## RbBi3O4Cl2 [P4/mmm, tetragonal]
r2SCAN+rVV10 results
average volume per atom: 19.6 A^3/atom